Computed values

Formula & Symmetry & Theory & Unit cell volume [Å³] & Number of atoms in the cell \\
\hline
tetragonal In$_{3}$N$_{2}$P & I$\bar{4}$m2, tetragonal & r²SCAN & 222.6 & 12 \\